DFT results

compound  symmetry  theory  result
GaAuPd$_2$  Fmmm, no. 69  DFT (r2SCAN)  energy above hull 38 meV/atom; cohesive energy 4.06 eV/atom; states at Fermi level 0.14 per eV per atom; unenhanced Sommerfeld coefficient 1.32 mJ/(mol K²); density 12.97 g/cm³; formation energy with spin-orbit coupling -0.450 eV/atom
InCu$_2$SeS$_2$  Cc, no. 9  DFT (r2SCAN)  energy above hull 5 meV/atom; cohesive energy 3.61 eV/atom; states at Fermi level 0.48 per eV per atom; unenhanced Sommerfeld coefficient 6.78 mJ/(mol K²); density 5.12 g/cm³
Al$_5$Ag$_5$Ca$_2$  Amm2, no. 38  DFT (r2SCAN)  energy above hull 37 meV/atom; cohesive energy 3.29 eV/atom; states at Fermi level 0.27 per eV per atom; unenhanced Sommerfeld coefficient 7.6 mJ/(mol K²); density 5.16 g/cm³
Al$_{10}$Fe$_2$U  Cmcm, no. 63  DFT (r2SCAN)  energy above hull 0.0 meV/atom; cohesive energy 4.15 eV/atom; states at Fermi level 0.45 per eV per atom; unenhanced Sommerfeld coefficient 13.8 mJ/(mol K²); density 5.16 g/cm³
LaAc3N4  Cmmm  DFT (r2SCAN)  energy above hull 19 meV/atom; cohesive energy 5.54 eV/atom; states at Fermi level 0.03 per eV per atom; unenhanced Sommerfeld coefficient 0.56 mJ/(mol K²); density 8.85 g/cm³; formation energy with spin-orbit coupling -1.333 eV/atom
CrMoW$_2$V  P2$_1$/m, no. 11  DFT (r2SCAN)  energy above hull 108 meV/atom; cohesive energy 5.92 eV/atom; states at Fermi level 0.46 per eV per atom; unenhanced Sommerfeld coefficient 5.50 mJ/(mol K²); density 12.98 g/cm³; formation energy with spin-orbit coupling 0.036 eV/atom
InZnIrLa$_2$  P2$_1$/m, no. 11  DFT (r2SCAN)  energy above hull 47 meV/atom; cohesive energy 4.41 eV/atom; states at Fermi level 0.56 per eV per atom; unenhanced Sommerfeld coefficient 6.60 mJ/(mol K²); density 8.38 g/cm³; formation energy with spin-orbit coupling -0.629 eV/atom
ZnCu$_4$Mg$_5$  P4/mmm, no. 123  DFT (r2SCAN)  energy above hull 71 meV/atom; cohesive energy 2.63 eV/atom; states at Fermi level 0.28 per eV per atom; unenhanced Sommerfeld coefficient 6.6 mJ/(mol K²); density 4.70 g/cm³
MnZnCu$_2$S$_4$  I$\bar{4}$2m, no. 121  DFT (r2SCAN)  energy above hull 33 meV/atom; cohesive energy 3.68 eV/atom; states at Fermi level 0.34 per eV per atom; unenhanced Sommerfeld coefficient 6.48 mJ/(mol K²); density 4.20 g/cm³
Au$_2$Pd$_6$Hf  C2/m, no. 12  DFT (r2SCAN)  energy above hull 28 meV/atom; cohesive energy 4.64 eV/atom; states at Fermi level 0.33 per eV per atom; unenhanced Sommerfeld coefficient 7.11 mJ/(mol K²); density 14.05 g/cm³; formation energy with spin-orbit coupling -0.451 eV/atom
InZr$_2$Sc  I4/mmm, no. 139  DFT (r2SCAN)  energy above hull 30 meV/atom; cohesive energy 4.75 eV/atom; states at Fermi level 0.74 per eV per atom; unenhanced Sommerfeld coefficient 6.92 mJ/(mol K²); density 6.31 g/cm³
UAg$_5$Cl$_{12}$  P$\bar{1}$, no. 2  r2SCAN+rVV10  energy above hull 21 meV/atom; cohesive energy 3.17 eV/atom; states at Fermi level 0.25 per eV per atom; unenhanced Sommerfeld coefficient 10.6 mJ/(mol K²); density 4.47 g/cm³